Task: estimate the r2SCAN meta-GGA result for monoclinic Ag3Co2La8 (C2/m, monoclinic).
Answer: number of electrons in occupied 5d states per La atom 2.3, DOS-weighted average of E − E_F over occupied La 5d states -1.38 eV, number of electrons in occupied 4f states per La atom 0.2, DOS-weighted average of E − E_F over occupied La 4f states -1.32 eV, number of electrons in occupied 3d states per Co atom 7.9 and DOS-weighted average of E − E_F over occupied Co 3d states -1.72 eV

Task: estimate the r2SCAN with HSE06 band edges result for a vacant sulfur site in monoclinic Ag2Ga2SSe3 (C2, monoclinic) (at the allowed chemical potentials that minimize its formation energy).
Answer: E_form (E_F at midgap) 1.38 eV

Q: What does r2SCAN meta-GGA give for monoclinic Ga3Mg2Pd2 (C2/m, monoclinic)?
A: The Pd 4d partial density of states at the Fermi level per eV per Pd atom is 0.12, the Ga 4s partial density of states at the Fermi level per eV per Ga atom is 0.044 and the Ga 4p partial density of states at the Fermi level per eV per Ga atom is 0.32.

Task: estimate the r2SCAN meta-GGA result for hexagonal Al3AuMg3Si2 (P-62m, hexagonal).
Answer: lightness in the CIE L*a*b* color space 81, colour parameter a* 6, CIELAB b* -1 and C* 6

Task: estimate the r2SCAN meta-GGA result for orthorhombic B6ReTb2 (Pbam, orthorhombic).
Answer: Tb 5d partial density of states at the Fermi level per eV per Tb atom 0.15, Re 5d partial density of states at the Fermi level per eV per Re atom 0.77 and B 2p partial density of states at the Fermi level per eV per B atom 0.083

Q: What does r2SCAN meta-GGA give for hexagonal AuGeTm (P6_3mc, hexagonal)?
A: The electric field gradient V_zz at Ge is 4.64 ×10²¹ V/m², the electric field gradient asymmetry η at the germanium nucleus is 0.00, the magnitude of C_Q(Ge) is 22.0 MHz and the highest pure quadrupole resonance frequency of germanium is 3.67 MHz.

Q: What does r2SCAN meta-GGA give for RbPuV2O8 (C2/m)?
A: The energy above hull (E_hull) is 31 meV per atom, the atomisation energy per atom is 5.67 eV/atom and the ρ is 4.20 g/cm3.

Task: estimate the r2SCAN+rVV10 result for the tantalum dioxide (100) (P4_2/mnm)/IGZO(11-20) (R3m) interface.
Answer: minimum atom–atom distance between film and substrate 1.79 Å and interfacial dipole 0.535 eV